DFT results

Mo2Ni3P (space group P63/mmc) by DFT (PBE) -> total magnetic moment per formula unit 0.4 μB
Cu3Sb (space group P-3) by DFT (r2SCAN) -> magnetic moment per formula unit 0.00 μB